Ba₂FeSe₃ (space group Pnma, no. 62); r2SCAN+rVV10; unit cell volume (Z = 4): 705.6 Å³; volume per atom: 29.40 Å³
ScPdNiIn (space group F4̄3m, no. 216); BLYP; unit cell volume: 279.8 Å³; number of atoms in the cell: 16; volume per atom: 17.49 Å³